Calculated properties

Crystal & Space group & Theory & Result \\
\hline
AgPt4Se8 & F-43m & r²SCAN & shear modulus 22.1 GPa; Young's modulus 59.4 GPa; Poisson ratio 0.35; density 8.37 g/cm³; hydrostatic bulk modulus 64.6 GPa; universal anisotropy index 0.84 \\
CaAl$_7$ & Fm$\bar{3}$m, #225 & r²SCAN & volume 17.9 Å³/atom \\